DFT results

| Compound | Space group | Method | Result |
|---|---|---|---|
| cerium americium nitride Ce4AmN5 | I4/mmm, No. 139 | r²SCAN | electron occupation of the 5d subshell per cerium atom 1.6; occupied Ce 5d band center relative to the Fermi level -2.75 eV; electron occupation of the 4f subshell per cerium atom 1.0; occupied Ce 4f band center relative to the Fermi level -1.06 eV; electron occupation of the 6d subshell per americium atom 1.4; occupied Am 6d band center relative to the Fermi level -2.64 eV |
| cesium manganese bromide Cs3MnBr5 | I4/mcm, No. 140 | r2SCAN+U+rVV10 | electron occupation of the 5p subshell per cesium atom 6.0; cesium 5p band centre (filled states only, valence band top at zero) -6.79 eV; electron occupation of the 3d subshell per manganese atom 5.2; manganese 3d band centre (filled states only, valence band top at zero) -2.93 eV; electron occupation of the 4p subshell per bromine atom 5.7; bromine 4p band centre (filled states only, valence band top at zero) -1.28 eV |
| La-Ni-In compound La5Ni6In11 | Cmmm, No. 65 | r²SCAN | electron occupation of the 5d subshell per lanthanum atom 2.2; occupied La 5d band center relative to the Fermi level -2.43 eV; electron occupation of the 4f subshell per lanthanum atom 0.2; occupied La 4f band center relative to the Fermi level -1.55 eV; electron occupation of the 3d subshell per nickel atom 8.9; occupied Ni 3d band center relative to the Fermi level -1.83 eV |
| La3CuAu3 | Imm2 | r²SCAN | electron occupation of the 5d subshell per gold atom 9.5; occupied Au 5d band center relative to the Fermi level -5.04 eV |
| Pd-Ag-Al compound Pd9AgAl2 | P4/mmm, No. 123 | r²SCAN | electron occupation of the 4d subshell per palladium atom 9.3; occupied Pd 4d band center relative to the Fermi level -2.69 eV; electron occupation of the 4d subshell per silver atom 9.8; occupied Ag 4d band center relative to the Fermi level -4.46 eV; electron occupation of the 3p subshell per aluminum atom 1.9; occupied Al 3p band center relative to the Fermi level -3.96 eV |
| CuGeIrS4 | Imma, No. 74 | r²SCAN | electron occupation of the 3d subshell per copper atom 9.7; copper 3d band centre (filled states only, valence band top at zero) -1.93 eV; electron occupation of the 4s subshell per germanium atom 1.4; germanium 4s band centre (filled states only, valence band top at zero) -9.15 eV; electron occupation of the 4p subshell per germanium atom 2.1; electron occupation of the 5d subshell per iridium atom 7.6 |
| strontium manganese oxide SrMnO3 | C2/m, No. 12 | r2SCAN+U | electron occupation of the 3d subshell per manganese atom 4.8; manganese 3d band centre (filled states only, valence band top at zero) -3.51 eV; electron occupation of the 2p subshell per oxygen atom 5.0; oxygen 2p band centre (filled states only, valence band top at zero) -2.14 eV |
| Pd-Pt-Sn compound Pd2Pt4Sn | P1, No. 1 | r²SCAN | electron occupation of the 4d subshell per palladium atom 9.3; occupied Pd 4d band center relative to the Fermi level -2.68 eV; electron occupation of the 5d subshell per platinum atom 9.0; occupied Pt 5d band center relative to the Fermi level -3.09 eV; electron occupation of the 5s subshell per tin atom 1.3; occupied Sn 5s band center relative to the Fermi level -8.63 eV |
| cesium thallium bromide CsTl5Br6 | C2/m, No. 12 | r2SCAN+rVV10 | electron occupation of the 5p subshell per cesium atom 6.0; cesium 5p band centre (filled states only, valence band top at zero) -7.42 eV; electron occupation of the 6s subshell per thallium atom 1.9; thallium 6s band centre (filled states only, valence band top at zero) -3.74 eV; electron occupation of the 6p subshell per thallium atom 0.8; electron occupation of the 4p subshell per bromine atom 5.4 |
| Rb2Cd3Sn2S8 | P-1 | r2SCAN+rVV10 | electron occupation of the 5p subshell per tin atom 2.0; electron occupation of the 3p subshell per sulfur atom 4.9; sulfur 3p band centre (filled states only, valence band top at zero) -1.66 eV |
| ZrSb4O12 | I4/mmm | r²SCAN | electron occupation of the 4d subshell per zirconium atom 1.6; zirconium 4d band centre (filled states only, valence band top at zero) -3.65 eV; electron occupation of the 5s subshell per antimony atom 0.6; antimony 5s band centre (filled states only, valence band top at zero) -8.39 eV; electron occupation of the 5p subshell per antimony atom 1.0; antimony 5p band centre (filled states only, valence band top at zero) -5.03 eV |
| ScNi9In2 | R-3m | r²SCAN | electron occupation of the 5p subshell per indium atom 2.4; occupied In 5p band center relative to the Fermi level -4.30 eV |
| Hf-Zr-Mo-Pd compound HfZrMoPd | F-43m, No. 216 | r²SCAN | electron occupation of the 5d subshell per hafnium atom 2.9; occupied Hf 5d band center relative to the Fermi level -2.12 eV; electron occupation of the 4d subshell per zirconium atom 2.9; occupied Zr 4d band center relative to the Fermi level -2.14 eV; electron occupation of the 4d subshell per molybdenum atom 5.6; occupied Mo 4d band center relative to the Fermi level -1.40 eV |
| beta-GaO(OH) | - | r²SCAN | electron occupation of the 1s subshell per hydrogen atom 0.3; hydrogen 1s band centre (filled states only, valence band top at zero) -5.67 eV |
| Ti-Cu-Au-Ga compound TiCuAuGa | F-43m, No. 216 | r²SCAN | electron occupation of the 4s subshell per gallium atom 1.4; occupied Ga 4s band center relative to the Fermi level -7.04 eV; electron occupation of the 4p subshell per gallium atom 2.7; occupied Ga 4p band center relative to the Fermi level -3.70 eV |
| yttrium scandium hafnium nitride YScHf2N4 | Imma, No. 74 | r²SCAN | electron occupation of the 2p subshell per nitrogen atom 4.2; occupied N 2p band center relative to the Fermi level -4.87 eV |